Calculations on HfNi3Pt4 (I4/mmm) with r²SCAN yield an absolute value of the spin moment μS at the Pt site (SOC included) of 0.17 μB and a total spin magnetization with SOC of 2.62 μB per formula unit.

Calculations on Ba2IrCuN (P4/mmm) with r2SCAN+rVV10 yield a reflectivity at 450 nm of 45 %, a reflectivity at 550 nm of 47 %, a reflectivity at 633 nm of 46 % and a reflectivity at 650 nm of 46 %.

Calculations on Sr3Y2PuN6 (C2/m) with HSE yield a theoretical energy band gap of 1.37 eV.

Calculations on TiP2S6 (R3) with r2SCAN and r2SCAN+rVV10 yield a highest polar LO phonon frequency of 599 cm⁻¹.

Calculations on Mg(0001) bonded to diamond-structured C(111) with r2SCAN+rVV10 (remark: this method failed its lab check) yield an interfacial cleavage energy of 0.90 J m⁻², a work of adhesion (limited to the metal's work of cohesion) of 0.90 J m⁻² and a contact angle of 69 deg.

Calculations on Ta5Ru (C2/m) (+3% uniaxial strain along [010]) with r²SCAN yield a lowest optical phonon frequency at Γ (imaginary shown as negative) of 118.2 cm⁻¹.

Calculations on monazite-type CaSeO4 (P21/c) (at 300 K) with r²SCAN yield a cubic anharmonic force as a percentage of the harmonic force at classical thermal displacements of 16, a percentage of the inverse lifetime of heat-carrying phonons due to four-phonon collisions of 14 and an off-diagonal contribution to lattice thermal conductivity in percent of 28.

Calculations on HgZn3(CO3)4 (R32) with r2SCAN+SOC yield a magnitude of the valence-band spin splitting of 0.00 meV and a conduction band spin-splitting energy of 0.00 meV.